Q: What does CAM-B3LYP give for MgCdBeSnS₄ [I4̄]?
A: The computed bandgap energy is 3.7 eV.

Task: estimate the HSE06 result for CsNaZn₂P₂ [P3̄m1].
Answer: computed bandgap energy 1.3 eV

Task: estimate the HSE12s result for a (112̄0)-oriented In₅AsSb₄ surface [R3̄m] (film 4.2 angstroms in thickness).
Answer: computed bandgap energy 0.0 eV

Task: estimate the r²SCAN result for Tm₂Zn₁₇ [P6₃/mmc] (remark: 4f levels left out).
Answer: computed bandgap energy 0.0 eV

Q: What does vdW-DF give for CsCuF₅ [Immm]?
A: The computed bandgap energy is 0.0 eV.

Q: What does r²SCAN give for Mg₂Ge₃O₈ [C2/m]?
A: The computed bandgap energy is 4.1 eV.

Task: estimate the AM05 result for Na₅AsO₄Te [P4/nmm].
Answer: computed bandgap energy 2.5 eV

Q: What does HSE06 give for C₆H₂₆N₄O₁₀S₂ [P1̄]?
A: The computed bandgap energy is 7.5 eV.